Computed values

Task: estimate the r2SCAN with HSE06 band edges result for Ta on Li's site in LiTa3O8 [C2/c] (remark: further charges may be stable).
Answer: zero-phonon line energy E_ZPL for capture of a hole by the defect with charge +3 4.10 eV, reorganisation energy λ for hole capture by a centre of charge +3 0.67 eV, ⟨ħω⟩ (h⁺ capture, initial q = +3) 85 meV, lower bound to the Huang-Rhys S factor for hole capture at a centre in charge state +3 7.9, crossing-point barrier for nonradiative multiphonon hole capture by the center in charge state +3 4.39 eV and emission peak energy for radiative hole capture in charge state +3 3.43 eV

Q: What does r2SCAN with HSE06 band edges give for lithium substituting for calcium (LiCa) in monoclinic calcium gallate (Wyckoff position 4e at (0.46, 0.24, 0.15))?
A: The ZPL position for electron capture by a center of charge 0 is 3.63 eV, the Franck-Condon shift dFC for capture of an electron by a center of charge 0 is 1.77 eV, the mean phonon energy of the q → q − 1 electron-capture transition with q = 0 is 52 meV, the lower-bound Huang-Rhys factor for capture of an electron by the defect with charge 0 is 34.3, the classical barrier for nonradiative electron capture in the 0 charge state is 0.49 eV and the Eem (radiative e⁻ capture, initial charge 0) is 1.86 eV.

Task: estimate the r2SCAN with HSE06 band edges result for interstitial oxygen (O_i) in Ba1 O3 Zn2 [Immm].
Answer: zero-phonon line energy E_ZPL for capture of a hole by the defect with charge -2 1.75 eV

Q: What does r2SCAN with HSE06 band edges give for a calcium vacancy defect (VCa) in garnet-type Ca3In2Si3O12 (remark: further charges may be stable)?
A: The ZPL position for electron capture by a center of charge -1 is 3.47 eV, the Franck-Condon shift dFC for capture of an electron by a center of charge -1 is 1.31 eV, the mean phonon energy of the q → q − 1 electron-capture transition with q = -1 is 66 meV, the lower-bound Huang-Rhys factor for capture of an electron by the defect with charge -1 is 19.8, the classical barrier for nonradiative electron capture in the -1 charge state is 0.89 eV and the Eem (radiative e⁻ capture, initial charge -1) is 2.16 eV.

Q: What does HSE06 hybrid DFT give for interstitial As in Al7BN8 [Cm]?
A: The zero-phonon line energy E_ZPL for capture of a hole by the defect with charge 0 is 2.77 eV, the ⟨ħω⟩ (h⁺ capture, initial q = 0) is 63 meV and the emission peak energy for radiative hole capture in charge state 0 is 1.57 eV.

Task: estimate the r2SCAN with HSE06 band edges result for titanium substituting for niobium (TiNb) in scandium niobate [Pnc2].
Answer: ZPL position for electron capture by a center of charge 0 3.82 eV

Q: What does r2SCAN with HSE06 band edges give for a sulfur vacancy defect (VS) in Ni3 S8 Ta2 [Pbam] (4h position, fractional coordinates 0.08, 0.36, 0.5) (remark: further charges may be stable)?
A: The zero-phonon line energy E_ZPL for capture of a hole by the defect with charge 0 is 0.64 eV, the reorganisation energy λ for hole capture by a centre of charge 0 is 0.11 eV, the ⟨ħω⟩ (h⁺ capture, initial q = 0) is 25 meV, the lower bound to the Huang-Rhys S factor for hole capture at a centre in charge state 0 is 4.5, the crossing-point barrier for nonradiative multiphonon hole capture by the center in charge state 0 is 0.62 eV and the emission peak energy for radiative hole capture in charge state 0 is 0.53 eV.

Q: What does HSE06 hybrid DFT give for Ni on Mg's site in Mg3CdTe4 [P-43m]?
A: The zero-phonon line energy E_ZPL for capture of a hole by the defect with charge -1 is 1.70 eV, the reorganisation energy λ for hole capture by a centre of charge -1 is 0.21 eV, the ⟨ħω⟩ (h⁺ capture, initial q = -1) is 23 meV, the lower bound to the Huang-Rhys S factor for hole capture at a centre in charge state -1 is 9.0, the crossing-point barrier for nonradiative multiphonon hole capture by the center in charge state -1 is 2.65 eV and the emission peak energy for radiative hole capture in charge state -1 is 1.49 eV.